DFT results

Calculations on triclinic C₅H₉NO₆S (P-1) (uniaxial strain ε = -1.5% along [001]) with rVV10 (remark: doubtful) yield a hole mass (harmonic mean over directions) of 4.850 m_e. With r2SCAN+D3(BJ), we obtain for monoclinic C₆H₈N₂O₂ (P2₁/c) ((001) plane strained biaxially by +2.4%) a hole mass (harmonic mean over directions) of 2.982 m_e. Calculations on cubic TaCoSi (F-43m) with AM05 (remark: doubtful) yield a hole mass (harmonic mean over directions) of 0.671 m_e. Calculations on monoclinic C₆Br₄O₆Ru₂ (C2/m) (+1.2% [100]/[010] shear strain) with GAM (remark: doubtful) yield a hole mass (harmonic mean over directions) of 5.853 m_e.